DFT results

PBEsol predicts that NaScSn$_2$O$_6$ in R3, No. 146 has a unit cell volume (hexagonal axes) of 363.5 Å³, a number of atoms in the cell of 30 and a volume per atom of 12.12 Å³.
MACE-MPA-0 (machine-learned potential) predicts that sodium selenate (Na$_2$SeO$_4$) in Cmcm, No. 63 has a unit cell volume (Z = 4) of 412.1 Å³.
PET-OMAD-S (machine-learned potential) predicts that barium hydride (BaH$_2$) in Fm$\bar{3}$m, No. 225 has a unit cell volume of 242.7 Å³ and a number of formula units Z of 4.
rVV10 gives CdZnS2 in P-6m2 a unit cell volume of 203.7 Å³, a number of atoms in the cell of 8 and a volume per atom of 25.47 Å³.
r²SCAN gives V$_2$NbBC$_2$ in P3m1, No. 156 a unit cell volume of 60.03 Å³ and a number of atoms in the cell of 6.
HISS gives Ca$_2$La$_4$PdPt$_5$ in I4/mmm, No. 139 a unit cell volume of 570.3 Å³ and a number of formula units Z of 2.
PET-OMAD-S (machine-learned potential) gives AlAsS$_2$ in P2/c, No. 13 a unit cell volume of 153.0 Å³, a number of atoms in the cell of 8 and a volume per atom of 19.13 Å³.
PBEsol gives YCuW₂O₈ in #2 a unit cell volume of 153.5 Å³ and a number of formula units Z of 1.
PBEsol predicts that In$_2$H$_2$O$_2$SeS in Pm, No. 6 has a unit cell volume (8 atoms) of 129.3 Å³.
PBE gives Cd$_2$HgS$_2$Te in P3m1, No. 156 a unit cell volume of 178.4 Å³ and a number of formula units Z of 1.
r²SCAN gives TbCd3 in P63/mmc a unit cell volume (Z = 2) of 185.5 Å³.
MACE-MPA-0+D3(BJ) (machine-learned potential) predicts that ScZrTaO6 in P42nm has a unit cell volume (Z = 2) of 222.9 Å³.
r²SCAN predicts that NbPd8 in I4/mmm has a unit cell volume (Z = 2) of 272.0 Å³.
HSE06 predicts that tetragonal molybdenum dioxide has a unit cell volume (Z = 2) of 67.67 Å³.
r²SCAN predicts that La$_2$Au$_4$ZnAl$_3$ in P$\bar{4}$m2, No. 115 has a unit cell volume (Z = 1) of 208.0 Å³.
r²SCAN gives TiCoAuZn in P4/nmm, No. 129 a unit cell volume of 114.3 Å³ and a number of formula units Z of 2.
PBE predicts that Nb2WVO8 in C2/m (remark: not the ground state) has a unit cell volume of 275.4 Å³ and a number of atoms in the cell of 24.
PBEsol+D3 predicts that K$_2$AgSbO$_4$ in I$\bar{4}$, No. 82 has a unit cell volume of 280.7 Å³ and a number of atoms in the cell of 16.
CHGNet 0.3.0 (machine-learned potential) gives Nb3Ir in Pm-3n a unit cell volume (8 atoms) of 139.0 Å³.
MACE-MPA-0 (machine-learned potential) gives GaAlPSb in P3m1, No. 156 a unit cell volume of 201.1 Å³ and a number of formula units Z of 2.
r²SCAN predicts that K2IrH6 in Fm-3m has a unit cell volume of 548.3 Å³, a number of formula units Z of 4 and a volume per atom of 15.23 Å³.
AM05 gives Sc$_2$SnSe$_2$S$_2$ in Cm, No. 8 a unit cell volume of 341.7 Å³ and a number of atoms in the cell of 14.
PBEsol gives Zn$_5$In$_2$Te$_6$Se$_2$ in Cm, No. 8 a unit cell volume of 862.9 Å³, a number of atoms in the cell of 30 and a volume per atom of 28.76 Å³.
LAK predicts that NaYbS$_2$ in R$\bar{3}$m, No. 166 has a unit cell volume (hexagonal axes, 12 atoms) of 266.4 Å³.